compound & space group & system & method & remark & cell volume per atom [A^3/atom] \\
\hline
VSn3Se8 & P2/m & - & HSE06+D3(BJ) & doubtful: it relaxed to a cell whose proportions differ from the given one's by over 8% & 22.9 \\
ordered CaMgSi0.5Ge2.5 & #6 & - & r2SCAN+D3(BJ) & - & 23.5 \\
Ti5Al2 & C2/m & - & GGA-PBEsol & - & 16.1 \\
CsRb2Sn2F7 & C2/m & - & r²SCAN & - & 22.9 \\
CuPt-ordered InAlP2 & R3m & -2% biaxial strain in the (0001) plane & HSE & - & 22.3 \\
YRe2Ga2C & #123 & - & vdW-DF-cx & - & 15.7 \\
Mn2OsSi & F-43m & - & SevenNet-l3i5 (machine-learned potential) & - & 12.2 \\
ordered KSe0.25S0.75 & #156 & - & r²SCAN & - & 31.0 \\